Calculated properties

crystal & functional & remark & result \\
\hline
ReSi on Si(100), with interfacial Mg & r2SCAN with HSE06 band edges & this method failed its lab check & Schottky barrier height for electrons 0.56 eV; Schottky barrier height for holes 0.56 eV \\
HfRu(110) (Pm-3m) contact to ZrS$_2$(0001) (P-3m1) & r2SCAN+rVV10 with HSE06 band edges & this method failed a lab check: a barrier's change between two metals on one substrate & Schottky barrier height for electrons 0.20 eV; Schottky barrier height for holes 1.47 eV \\
film of Mo(110) on spinel-structured ZnGa$_2$O$_4$(001) & r2SCAN+rVV10 with HSE06 band edges & - & Schottky barrier height for electrons 0.572 eV \\
Os on InAs(100) & r2SCAN with HSE06 band edges & this method failed a lab check: a barrier's change between two contacts on one III–V crystal; this method failed a lab check: a barrier's change between two nitrides or other such compounds on Si or Ge & Schottky barrier height for electrons -0.304 eV; Schottky barrier height for holes 0.553 eV \\
Ni$_2$Si on Si(100), with interfacial N & r2SCAN with HSE06 band edges & this method failed its lab check & Schottky barrier height for electrons 0.60 eV; Schottky barrier height for holes 0.51 eV \\
Ag$_2$F(01-11) (P-3m1) contact to MgBr$_2$(0001) (P-3m1) & r2SCAN+rVV10 with HSE06 band edges & this method failed a lab check: a barrier's change between two metals on one substrate & Schottky barrier height for electrons 1.62 eV; Schottky barrier height for holes 3.84 eV \\
VSi$_2$ on BeTe(001) & r2SCAN with HSE06 band edges & this method failed a lab check: a barrier's change between two contacts on one III–V crystal; this method failed a lab check: a barrier's change between two nitrides or other such compounds on Si or Ge & Schottky barrier height for electrons 1.65 eV; Schottky barrier height for holes 0.760 eV \\
1L-MoSSe (S side down)/RuO$_2$(110) interface & r2SCAN+rVV10 with HSE06 band edges & this method failed a lab check: a barrier's change between two contacts, against spectra & Schottky barrier height for electrons 1.01 eV; Schottky barrier height for holes 0.938 eV \\
film of Ag(001) on zinc blende-structured BP(110) & r2SCAN+rVV10 with HSE06 band edges & - & Schottky barrier height for electrons 1.26 eV \\
Fm-3m NdTe(100) on P-3m1 La2O2S(01-11) & r2SCAN+rVV10 with HSE06 band edges & this method failed a lab check: a barrier's change between two metals on one substrate; 4f levels left out & Schottky barrier height for electrons 0.74 eV; Schottky barrier height for holes 3.34 eV \\
SrSn(010) (Cmcm) contact to SrGeO$_3$(100) (C2/c), fit 3 & r2SCAN+rVV10 with HSE06 band edges & this method failed a lab check: a barrier's change between two metals on one substrate & Schottky barrier height for electrons 0.172 eV; Schottky barrier height for holes 5.10 eV \\
W(110) (Im-3m) contact to Al$_4$SiC$_4$(10-10) (P6$_3$mc) & r2SCAN+rVV10 with HSE06 band edges & this method failed a lab check: a barrier's change between two metals on one substrate & Schottky barrier height for electrons 0.76 eV; Schottky barrier height for holes 1.17 eV \\